Computed values

Sr3Co2O6 in #5; HSE06; sizes of the largest moments within atomic spheres (Co): 2.63 μB; sizes of the largest moments within atomic spheres (O): 0.20 μB
C9H6Cu3O9 in P21/m; HSE06; sizes of the largest moments within atomic spheres (Cu): 0.77 μB